Simulation summary

1. BeCN2 in #119: hybrid DFT (HSE06) net magnetic moment per formula unit 0.00 μB
2. Gd10NiSb5 in #97: PBE+U (remark: another spin order may be lower) net magnetic moment per formula unit 79.94 μB
3. Ba4CaCr5O15 in #83: DFT (r2SCAN) (remark: another spin order may be lower) net magnetic moment per formula unit 10.0 μB
4. CoPt3Ni4 in #44: DFT (PBEsol) (remark: another spin order may be lower) net magnetic moment per formula unit 5.74 μB
5. Gd2C2I in #12: DFT (r2SCAN) net magnetic moment per formula unit 0.00 μB
6. barium hexagallate in #186: DFT (r2SCAN) net magnetic moment per formula unit 0.00 μB
7. KIn3Te5 in #198: r2SCAN+rVV10 net magnetic moment per formula unit 0.00 μB
8. CaAl2Ge2 in #164: DFT (r2SCAN) net magnetic moment per formula unit 0.00 μB